DFT results

MnFe2PdNi2 in P4/mmm
functional: r²SCAN
remark: another spin order may be lower
net moment m per formula unit: 11.71 μB

Cr2TiTa2C5 in R3m
functional: rMS-RPBEl
remark: another spin order may be lower
net moment m per formula unit: 4.30 μB

BaCu3AuTe2 in P4/nmm
functional: PBEsol
net moment m per formula unit: 0.00 μB

CuSeCN in P6_3mc
functional: r²SCAN
net moment m per formula unit: 0.00 μB

half-Heusler ZrRuTe
functional: r²SCAN
net moment m per formula unit: 0.00 μB

Zr2V3Al in P6_3/mmc
functional: r²SCAN
net moment m per formula unit: 0.88 μB

YScS3 in Fddd
functional: r²SCAN
net moment m per formula unit: 0.00 μB

A15 Cr3Ir
functional: PBE0
net moment m per formula unit: 0.15 μB

Lu7Bi8MnO32 in C2
functional: B3LYP
remark: the magnetic order is undecided
net moment m per formula unit: 4.00 μB

CaZrSe3 in P2/m
functional: r²SCAN
net moment m per formula unit: 0.00 μB

NaSr2SbS4 in Cm
functional: r2SCAN+rVV10
net moment m per formula unit: 0.00 μB

HfFe5 in P2/m
functional: PBEsol
remark: doubtful: it relaxed to a cell whose proportions differ from the given one's by over 8%; another spin order may be lower
net moment m per formula unit: 9.75 μB

LiCaGa3 in R-3m
functional: r²SCAN
net moment m per formula unit: 0.00 μB

LaCuSb2O7Cl in P4/mmm
functional: PBEsol+SOC
remark: another spin order may be lower
net moment m per formula unit: 1.05 μB

Pb2DyTaO6 in Imm2
functional: r²SCAN
remark: 4f moments left out
net moment m per formula unit: 0.00 μB

Rb3AcNp2S6 in C2/m
functional: r2SCAN+rVV10
net moment m per formula unit: 8.00 μB